compound  method  remark  result
non-crystalline Nb2O5-Ta2O5-Ga2O3-TiO2 (16.5 mol% TiO2, 12.8 mol% Ta2O5 and 9.2 mol% Ga2O3, balance Nb2O5)  r2SCAN with HSE06's shift  a learned potential made the glass  theoretical Eg (Tauc) 4.323 eV; RI at 633 nm 2.068
amorphous B65Si35 oxide  r2SCAN with HSE06's shift  a learned potential made the glass  theoretical Eg (Tauc) 8.250 eV; RI at 633 nm 1.451
non-crystalline Hf0.7Ti0.3O2  r2SCAN with HSE06's shift  a learned potential made the glass  theoretical Eg (Tauc) 4.342 eV; RI at 633 nm 2.150
amorphous Bi13Al8Te79 oxide  r2SCAN with HSE06's shift  a learned potential made the glass  theoretical Eg (Tauc) 3.780 eV; RI at 633 nm 2.187
non-crystalline SiO2-B2O3 (29.9 mol% B2O3, balance SiO2)  r2SCAN with HSE06's shift  a learned potential made the glass  theoretical Eg (Tauc) 8.227 eV; RI at 633 nm 1.460
non-crystalline ZrO2/P2O5-doped SiO2 (16.8 mol% ZrO2 and 4.7 mol% P2O5)  r2SCAN with HSE06's shift  a learned potential made the glass  theoretical Eg (Tauc) 6.335 eV; RI at 633 nm 1.547
amorphous As12S57Se31  r2SCAN with HSE06's shift  a learned potential made the glass; this method failed a lab check: Tauc gap, between like materials  theoretical Eg (Tauc) 1.903 eV
non-crystalline SiO2-Al2O3-CaO (18.7 mol% CaO and 9.9 mol% Al2O3, balance SiO2)  r2SCAN with HSE06's shift  a learned potential made the glass  theoretical Eg (Tauc) 6.87 eV; RI at 633 nm 1.543
non-crystalline Hf0.5Ti0.26Si0.24O2  r2SCAN with HSE06's shift  a learned potential made the glass  theoretical Eg (Tauc) 4.293 eV; RI at 633 nm 2.023
non-crystalline Hf0.88Al0.12O1.94  r2SCAN with HSE06's shift  a learned potential made the glass  theoretical Eg (Tauc) 5.414 eV; RI at 633 nm 2.068
non-crystalline Nb0.93Ta0.07O2.5  r2SCAN with HSE06's shift  a learned potential made the glass  theoretical Eg (Tauc) 4.160 eV
amorphous Hf54Si20Ta14Nb12 oxide  r2SCAN with HSE06's shift  a learned potential made the glass  theoretical Eg (Tauc) 4.664 eV; RI at 633 nm 2.022
non-crystalline Si0.84Zr0.16OxNy (N/(N+O) = 0.07)  r2SCAN with HSE06's shift  a learned potential made the glass  theoretical Eg (Tauc) 4.855 eV; RI at 633 nm 1.582
amorphous Si71B24Al5 oxynitride with 63% N  r2SCAN with HSE06's shift  a learned potential made the glass  theoretical Eg (Tauc) 4.89 eV; RI at 633 nm 1.853
non-crystalline Ge14Sb9Te77  r2SCAN with HSE06's shift  a learned potential made the glass; this method failed a lab check: Tauc gap, between like materials  theoretical Eg (Tauc) 0.593 eV
non-crystalline Al2O3-P2O5-B2O3 (30 mol% P2O5 and 21 mol% B2O3, balance Al2O3)  r2SCAN with HSE06's shift  a learned potential made the glass  theoretical Eg (Tauc) 7.006 eV; RI at 633 nm 1.537
non-crystalline Ge26Se41Si33  r2SCAN with HSE06's shift  a learned potential made the glass; this method failed a lab check: Tauc gap, between like materials  theoretical Eg (Tauc) 1.28 eV
non-crystalline TiO2-Nb2O5-Ta2O5 (18.2 mol% Nb2O5 and 11.7 mol% Ta2O5, balance TiO2)  r2SCAN with HSE06's shift  a learned potential made the glass  theoretical Eg (Tauc) 4.131 eV; RI at 633 nm 2.302
non-crystalline ZnO/Nb2O5-doped TiO2 (11 mol% ZnO and 10.5 mol% Nb2O5)  r2SCAN with HSE06's shift  a learned potential made the glass  theoretical Eg (Tauc) 4.079 eV; RI at 633 nm 2.344
non-crystalline Al2O3-Na2O (35 mol% Na2O, balance Al2O3)  r2SCAN with HSE06's shift  a learned potential made the glass  theoretical Eg (Tauc) 5.090 eV; RI at 633 nm 1.578
non-crystalline SiO2/ZrO2/Ta2O5-doped HfO2 (9.3 mol% SiO2, 9.3 mol% ZrO2 and 3.6 mol% Ta2O5)  r2SCAN with HSE06's shift  a learned potential made the glass  theoretical Eg (Tauc) 5.216 eV; RI at 633 nm 2.069
non-crystalline Al0.5La0.5OxNy (N/(N+O) = 0.49)  r2SCAN with HSE06's shift  a learned potential made the glass  theoretical Eg (Tauc) 3.394 eV; RI at 633 nm 2.215
non-crystalline Al2O3-B2O3-TiO2-CaO (15.8 mol% TiO2, 10.5 mol% B2O3 and 8.8 mol% CaO, balance Al2O3)  r2SCAN with HSE06's shift  a learned potential made the glass  theoretical Eg (Tauc) 4.269 eV; RI at 633 nm 1.721
amorphous Al64Zn29Ca7 oxide  r2SCAN with HSE06's shift  a learned potential made the glass  theoretical Eg (Tauc) 3.976 eV; RI at 633 nm 1.745